Computed values

HSE06 predicts that BeZnO2 (space group I-42d) has a volume of the unit cell (16 atoms) of 144.6 Å³.
HISS predicts that TaPd2Au (space group I4/mmm) has a volume of the unit cell (Z = 2) of 125.0 Å³.
r2SCAN+rVV10 gives cadmium selenide (space group R3m) a volume of the unit cell (hexagonal axes, Z = 9) of 513.7 Å³.
BEEF-vdW gives Zr3Te2Se (space group Cmcm) a volume of the unit cell of 552.5 Å³ and a number of atoms in the cell of 24.
PBE predicts that W3BP2 (space group Fdd2) has a volume of the unit cell of 649.9 Å³ and a number of atoms in the cell of 48.
r2SCAN gives Sc4Co2PtZn (space group R-3m) a volume of the unit cell (hexagonal axes, Z = 3) of 405.8 Å³.
r2SCAN predicts that Ac2Pd6Si (space group Fm-3m) has a volume of the unit cell (Z = 4) of 711.4 Å³.
vdW-DF3-opt2 gives zinc-blende ZnS (space group F-43m) a volume of the unit cell of 156.4 Å³, a number of atoms in the cell of 8 and a volume per atom of 19.55 Å³.
r2SCAN predicts that Tl3NpV2S6 (space group C2/m) has a volume of the unit cell (Z = 2) of 548.6 Å³ and a volume per atom of 22.86 Å³.
r2SCAN0 predicts that joegoldsteinite (manganese thiochromite) has a volume of the unit cell of 1048 Å³ and a number of atoms in the cell of 56.
r2SCAN+rVV10 predicts that Pb3Nb2O8 (space group R-3m) has a volume of the unit cell (hexagonal axes, 39 atoms) of 620.3 Å³ and a volume per atom of 15.91 Å³.
PBE predicts that LaGdO2Se (space group P3m1) has a volume of the unit cell (5 atoms) of 97.91 Å³.
HSEsol gives ZnAl4SiAs6 (space group I-42d) a volume of the unit cell of 1058 Å³ and a number of formula units Z of 4.
r2SCAN+rVV10 predicts that SnNbSe4 (space group P3m1) has a volume of the unit cell of 146.9 Å³, a number of atoms in the cell of 6 and a volume per atom of 24.49 Å³.
PET-OMat-S (machine-learned potential) gives SnSi3C4 (space group P3m1) a volume of the unit cell of 95.22 Å³ and a number of formula units Z of 1.
PW91 gives zinc-blende aluminum nitride a volume of the unit cell (Z = 4) of 85.56 Å³.
PBE+D3(BJ) predicts that In4Se3S (space group P3m1) has a volume of the unit cell of 228.0 Å³ and a number of formula units Z of 1.
r2SCAN gives Cu3GaSe4 (space group I-42m) a volume of the unit cell (16 atoms) of 335.4 Å³.
r2SCAN gives Hf20Nb6N27 (space group Fm-3m) a volume of the unit cell (Z = 4) of 2451 Å³.
LAK predicts that 1T-vanadium dichloride has a volume of the unit cell (3 atoms) of 67.29 Å³.
PBEsol gives ordered Ga0.4Al0.6As (space group R3m) a volume of the unit cell (hexagonal axes, 30 atoms) of 683.2 Å³.
r2SCAN predicts that ScInS3 (space group Cmc2_1) has a volume of the unit cell (20 atoms) of 481.2 Å³.
r2SCAN predicts that Sc8Fe2Pd (space group C2/m) has a volume of the unit cell (Z = 2) of 459.6 Å³ and a volume per atom of 20.89 Å³.
PBEsol predicts that Ba2Bi2O7 (space group C2/m) has a volume of the unit cell of 470.1 Å³ and a number of atoms in the cell of 22.